DFT results

HSE06 hybrid DFT gives a Mg interstitial defect in glassy Y2O3 (remark: this method missed its lab check; a learned potential made the glass) a standard deviation over sites of the vertical level above valence band (charge 0 to +1) of 0.33 eV. HSE06 hybrid DFT gives a substitutional C impurity at the O site in glassy HfO2 (remark: this method missed its lab check; a learned potential made the glass; only 2 of 6 sites gave a value) a standard deviation over sites of the vertical level above valence band (charge 0 to -1) of 1.66 eV. HSE06 hybrid DFT predicts that a N monovacancy in glassy Si2N2O (remark: this method missed its lab check in oxides; a learned potential made the glass) has a standard deviation over sites of the vertical level above valence band (charge +1 to 0) of 0.41 eV, a standard deviation over sites of the vertical level above valence band (charge 0 to -1) of 0.53 eV and a standard deviation over sites of the vertical level above valence band (charge -1 to 0) of 0.71 eV. HSE06 hybrid DFT predicts that an O monovacancy in glassy Al2O3 (remark: this method missed its lab check; a learned potential made the glass) has a standard deviation over sites of the vertical level above valence band (charge +1 to +2) of 0.67 eV, a standard deviation over sites of the vertical level above valence band (charge +1 to 0) of 0.41 eV, a standard deviation over sites of the vertical level above valence band (charge 0 to +1) of 0.54 eV, a standard deviation over sites of the vertical level above valence band (charge -1 to 0) of 0.38 eV and a standard deviation over sites of the vertical level above valence band (charge -2 to -1) of 0.74 eV. HSE06 hybrid DFT gives a B interstitial defect in glassy La2O3 (remark: this method missed its lab check; a learned potential made the glass) a standard deviation over sites of the vertical level above valence band (charge +1 to +2) of 0.18 eV. HSE06 hybrid DFT gives an O self-interstitial in glassy Al2SiO5 (remark: this method missed its lab check; a learned potential made the glass; HSE06 spreads holes too much in silica; only 2 of 6 sites gave a value) a standard deviation over sites of the vertical level above valence band (charge 0 to +1) of 0.23 eV. HSE06 hybrid DFT predicts that Os on Hf's site in amorphous Hf2Si2O5N2 (remark: this method missed its lab check in oxides; a learned potential made the glass; often inside a band) has a standard deviation over sites of the vertical level above valence band (charge +1 to +2) of 0.39 eV. HSE06 hybrid DFT predicts that I on O's site in amorphous HfAl2O5 (remark: this method missed its lab check; a learned potential made the glass; only 3 of 6 sites gave a value) has a standard deviation over sites of the vertical level above valence band (charge 0 to +1) of 0.35 eV.